Simulation summary

formula, space group, method, result
orthorhombic MgLi2Br3Cl, Amm2, r2SCAN meta-GGA, conventional cell volume 318.9 Å³; number of atoms in the cell 14
HfTa2Co2CuInSn2, P3m1, r2SCAN meta-GGA, conventional cell volume 323.1 Å³; number of formula units Z 2; volume per atom 17.95 Å³